Computed values

Within r2SCAN with HSE06 band edges, C at the O position in rhombohedral magnesium orthotellurate (Mg3TeO6) [R-3, rhombohedral] (18f site at (0.03, 0.2, 0.4)) (remark: further charges may be stable) is found to have a (+/0) CTL above the VBM of 3.42 eV, a (+/0) CTL below the CBM of 1.68 eV, a (0/-) CTL above the VBM of 3.94 eV and a (0/-) CTL below the CBM of 1.16 eV.
Within r2SCAN+rVV10 with HSE06 band edges, the HfSiO4(101)/BAsO4(100) heterointerface is found to have an Ev(film) - Ev(substrate) of 4.31 eV and an Ec(film) - Ec(substrate) of 4.85 eV.